Calculated properties

Fr2TcCl6 in Fm-3m, no. 225 by DFT-HSE06 => computed smallest direct gap 3.34 eV
NaCl-type mercury(II) telluride(210) surface, top layer half a layer of HgTe, then HgTe by r²SCAN+rVV10 => vacuum work function 4.96 eV; vs measured: HgTe (F-43m): work function = 5.9 eV
MnNiPdGa in F-43m, no. 216 by DFT-r2SCAN => electron occupation of the 4s subshell per gallium atom 1.3, centre of gravity of the occupied Ga 4s states with respect to the Fermi energy -7.47 eV, electron occupation of the 4p subshell per gallium atom 2.7, centre of gravity of the occupied Ga 4p states with respect to the Fermi energy -3.84 eV
CaSc2MoO6 in R3, no. 146, N-for-O substitution (4-fold site), 1 in every 24 substituted by DFT-HSE06 => computed energy separation between the highest filled and lowest empty states 1.954 eV, total magnetization of the cell 7 Bohr magnetons, maximum local spin moment 1.231 Bohr magnetons